- NiSn(BO3)2 in R-3, rhombohedral: DFT (r2SCAN) (remark: the magnetic order is undecided) total spin moment per formula unit 0.00 μB
- Mg5SiP2 in C2, monoclinic: r²SCAN+rVV10 total spin moment per formula unit 0.00 μB
- CrRh2S4 in Fd-3m, cubic: DFT (LDA) total spin moment per formula unit 0.00 μB
- Sr2SnS4 in Ama2: r²SCAN+rVV10 total spin moment per formula unit 0.00 μB
- MgFe2O4 in Imma: optB88-vdW total spin moment per formula unit 0.09 μB
- LiZnPS4 in P-421m: r²SCAN+rVV10 total spin moment per formula unit 0.00 μB
- Y2Zr6N9 in P-31m: DFT (r2SCAN) total spin moment per formula unit 0.00 μB
- Ti2Hf2O7 in C2/m: DFT (PBEsol) (remark: doubtful: it relaxed to a cell whose proportions differ from the given one's by over 8%; another spin order may be lower) total spin moment per formula unit 2.00 μB